{"compound": "barium hydride iodide", "space_group": "P4/nmm", "system": "gap: HSE06, wavelength: 589, thickness: 500", "method": "r²SCAN with independent particles and HSE06's gap", "spread in the absorption edge across light polarizations [eV]": 0.25, "absorption coefficient at 589 nm [per μm]": 0.00, "theoretical maximum solar cell efficiency for a film 500 nm thick [%]": 0.0, "independent-particle electronic dielectric constant": 4.12, "reciprocal dispersive power": 21.4}
{"compound": "Ti2O3", "space_group": "Immm", "method": "r²SCAN+U with independent particles and r²SCAN+U's gap", "spread in the absorption edge across light polarizations [eV]": 0.10, "independent-particle electronic dielectric constant": 5.36, "absorption coefficient at 589 nm [per μm]": 1.79, "theoretical maximum solar cell efficiency for a film 30 nm thick [%]": 1.6, "experiment": "Ti2O3 (R-3c): electronic permittivity 27.7 (along c, IR reflectance oscillator fit)"}
{"compound": "Zn2Sn3Te5", "space_group": "R3m", "method": "r²SCAN with independent particles and HSE06's gap", "spread in the absorption edge across light polarizations [eV]": 0.21, "independent-particle electronic dielectric constant": 17.68, "theoretical maximum solar cell efficiency for a film 30 nm thick [%]": 9.9, "absorption coefficient at 589 nm [per μm]": 54.92}